Computed values

[r2SCAN+U+rVV10] KLiWBr6 (P-31c): saturation magnetisation μ_0M_s = 0.083 T
[r2SCAN+rVV10] Y4SnBiN (Cmcm): density of states at the Fermi energy including spin-orbit interaction = 0.42 per eV per atom
[the learned potential PET-MAD, at its own relaxed structure and not DFT's] BiSc2O5 (P1): MLIP-relaxed volume = 13.02 Å3/atom, formation energy from a machine learning potential at its own optimized geometries = -2.751 eV/atom, MLIP energy above competing phases (MLIP-relaxed structures) = 84 meV/atom
[r2SCAN] Pt12CoNi2 (I4/m): E_f = -0.07 eV/atom
[r2SCAN] Mg2CoIr5B2 (P4/mbm): G-modulus = 103 GPa, modulus of elasticity in tension = 271 GPa
[r2SCAN] shandite-type Pd3Pb2Se2 (remark: metallic, and in good metals electrons carry most of the heat): K/μ = 3.31, speed of longitudinal sound waves = 3.04 km s⁻¹, transverse elastic wave velocity vt = 1.41 km s⁻¹, average speed of sound = 1.59 km s⁻¹, Debye temperature (ΘD) = 170 K, minimum phonon thermal conductivity = 0.42 W/mK
[Boltzmann equation in PET-MAD, on a structure that the potential relaxed and DFT didn't] Rb3TlCu4Ge4Se12 (P4cc), temperature: 300: directionally averaged lattice contribution to the thermal conductivity at 300 K (MLFF + BTE) = 0.44 W/mK, highest principal lattice thermal conductivity at 300 K from the Peierls–Boltzmann equation with a machine-learned force field = 0.72 W/mK, lowest directional lattice thermal conductivity at 300 K from the Boltzmann transport equation with a machine-learning interatomic potential = 0.31 W/mK, max/min LTC anisotropy at 300 K (MLIP-BTE) = 2.35, directionally averaged lattice thermal conductivity κL of the isotopically pure crystal at 300 K from the phonon BTE with an ML potential = 0.45 W/mK, mode-averaged relative phonon linewidth ⟨Γ/ω⟩ (MLFF + BTE, 300 K) = 5.14 %
[PBEsol] SrZnO2 (R-3m), (11-20) face, 5.7 Å film: surface electron affinity χ = 2.24 eV
[r2SCAN] SbO(SO4) (P-1): K/μ = 1.71, speed of longitudinal sound waves = 4.70 km s⁻¹, transverse elastic wave velocity vt = 2.70 km s⁻¹, average speed of sound = 3.00 km s⁻¹, Debye temperature (ΘD) = 372 K, minimum phonon thermal conductivity = 0.98 W/mK
[r2SCAN] MgV2Rh3Sb3 (Cc): CBM effective mass = 1.30 m₀
[r2SCAN+D4] MoS8 (P-1): magnetization M = 0.00 μ_B/atom
[r2SCAN] KLi3O2 (P2_1/c): Vzz(K) = -1.65 ×10²¹ V/m², ηQ(K) = 0.43, magnitude of the K quadrupole coupling constant = 2.40 MHz, K NQR frequency ν_NQR (highest line) = 1.24 MHz
[r2SCAN] Sc2GaS4 (R-3m): magnetization M = 0.00 μ_B/atom
[PBEsol] α-ThSi2-type LaGe2 (I41/amd), Al substituting for Ge, 1 in 20: average DOS within approximately ±0.4 eV of the Fermi level = 0.456 states/eV per atom
[r2SCAN] Sc3Zr3IrTe2 (P-62m): K0 = 98 GPa
[r2SCAN] Sr2LaTaN4 (Pmn21): Vzz(Sr) = -5.47 ×10²¹ V/m², ηQ(Sr) = 0.26, magnitude of the Sr quadrupole coupling constant = 40.3 MHz, Sr NQR frequency ν_NQR (highest line) = 6.69 MHz, Vzz(La) = -7.24 ×10²¹ V/m², ηQ(La) = 0.83
[PET-OMAD-S (machine-learned potential)] LuAg2 (I4/mmm): cell volume per atom = 19.7 Å3/atom
[r2SCAN] Sr2NiCuGe4 (Amm2): Ge 4p electron count per atom (filled states) = 3.2, EF-referenced center of mass of the occupied Ge 4p partial DOS = -2.73 eV
[SCAN] RuRh2 (P-3m1): average DOS within approximately ±0.2 eV of the Fermi level = 1.001 states/eV per atom, average vF = 5.768 10⁵ m/s
[r2SCAN] kesterite Cu2ZnSiTe4: E_f = -0.23 eV/atom
[M06-SX] LiScPb2O6 (R3): theoretical bandgap = 2.62 eV
[r2SCAN] HfS (I4_1md): average Bader volume per Hf atom = 14.8 Å3, average Bader volume per S atom = 19.4 Å3
[r2SCAN+rVV10 with HSE06 band edges] tetragonal Zr2Ni(110)/fluorite ThO2(111) interface (remark: this method failed a lab check: a barrier's change between two metals on one substrate): electron barrier height = 1.48 eV, hole barrier height = 4.56 eV
[r2SCAN+U shifted to the HSE06 gap] CoWO3F2 (Cmcm): refractive index in the long-wavelength limit = 1.95, electronic contribution to the dielectric constant = 3.80, refractive index at a wavelength of 589 nm = 2.01, zero-frequency electronic birefringence Δn(0) = 0.074, 589 nm birefringence = 0.085, Abbe value = 24